First-principles data

PET-OMat-S (machine-learned potential) run on Mo6 Nb2 Ta1 in C2/m, monoclinic finished: unit cell volume (Z = 2) = 297.4 Å³
HSE run on beta-SrCN2 finished: unit cell volume (hexagonal axes, Z = 3) = 206.9 Å³
r²SCAN run on NaBaAs in F-43m finished: unit cell volume = 419.3 Å³, number of atoms in the cell = 12, volume per atom = 34.94 Å³
r²SCAN+D3(BJ) run on C16H24I4CuN2 in C2, monoclinic finished: unit cell volume = 1152 Å³, number of atoms in the cell = 94
r²SCAN run on Au in Im-3m finished: unit cell volume = 35.20 Å³, number of atoms in the cell = 2, volume per atom = 17.60 Å³
r²SCAN+rVV10 run on Bi1 S4 Sn2 in R-3m, rhombohedral finished: unit cell volume (hexagonal axes, 21 atoms) = 517.0 Å³
revPBE run on ordered Mg0.5Zn0.5Se in R3m, rhombohedral finished: unit cell volume (hexagonal axes, 24 atoms) = 636.8 Å³
r²SCAN run on LiAu14Zn10In3 in P63/mmc finished: unit cell volume = 952.0 Å³, number of formula units Z = 2, volume per atom = 17.00 Å³